Simulation summary

We ran r2SCAN on La1 Na1 O4 Si1 (space group Pnma) and found that its magnetic moment is 0.00 μB per atom.
When Zr2V2N3 (space group C2/m) is calculated with r2SCAN (remark: the magnetic order is undecided), the magnetic moment is 0.05 μB per atom.
We ran r²SCAN+U+rVV10 on Fe(H2PO4)2·2H2O (space group P2_1/c) and found that its magnetic moment is 0.00 μB per atom.
When CrFe2Ni5 (space group I4/mmm) is calculated with PBEsol+SOC (remark: doubtful), the magnetic moment is 0.65 μB per atom.
When Sc2AsS (space group I41/amd) is calculated with r2SCAN, the magnetic moment is 0.00 μB per atom.
When Ir1 Ni3 Rh4 (space group C2/m) is calculated with r2SCAN, the magnetic moment is 0.60 μB per atom.
When Ir1 La4 (space group I4_1/amd) is calculated with r2SCAN, the magnetic moment is 0.16 μB per atom.
When RuCo2Ni (space group Cm) (at 4 GPa) is calculated with r2SCAN, the magnetic moment is 1.23 μB per atom.
When Mg3MnCo8 (space group R3m) is calculated with r2SCAN, the magnetic moment is 1.44 μB per atom.
We ran r2SCAN on Ba4 In2 Mg3 (space group C2/m) and found that its magnetic moment is 0.06 μB per atom.
We ran WC on Fe4 Mn5 Ni1 (space group P4/mmm) and found that its magnetic moment is 1.63 μB per atom.
When Br2 Tc1 (space group C2/m) is calculated with r²SCAN+rVV10, the magnetic moment is 0.00 μB per atom.
When Lu2Te4O11 (space group C2/c) is calculated with HSE06, the magnetic moment is 0.00 μB per atom.
We ran r2SCAN on Ba2 Cu3 O7 Yb1 (space group Pmmm) and found that its magnetic moment is 0.00 μB per atom.
When Cr1 Cu1 Ga2 Ir2 Ti2 (space group P-4m2) (+0.5% uniaxial strain along [100]) is calculated with r2SCAN, the magnetic moment is 0.22 μB per atom.
When Gd1 La1 O4 Rb2 (space group P-3m1) is calculated with r2SCAN, the magnetic moment is 0.00 μB per atom.
When C3 Nb1 Zr5 (space group C2/m) is calculated with r2SCAN, the magnetic moment is 0.00 μB per atom.
When Ca1 Ir2 Ti1 V1 (space group I-4m2) is calculated with r2SCAN, the magnetic moment is 0.00 μB per atom.
When Cd1 Hg1 O2 (space group C2/m) is calculated with r²SCANh, the magnetic moment is 0.00 μB per atom.
When HfTa3C4 (space group Pm-3m) is calculated with r2SCAN, the magnetic moment is 0.00 μB per atom.
We ran r2SCAN on Sc4Bi3Se (space group Cmmm) and found that its magnetic moment is 0.00 μB per atom.
When Br8 Rb1 Tl2 U1 (space group P2/m) is calculated with r²SCAN+rVV10, the magnetic moment is 0.00 μB per atom.
We ran LDA on Ba2 Cl2 Mn1 O2 (space group I4/mmm) (remark: not the ground state) and found that its magnetic moment is 0.66 μB per atom.
We ran r²SCANh on Ag2HgGeTeS3 (space group P1) and found that its magnetic moment is 0.00 μB per atom.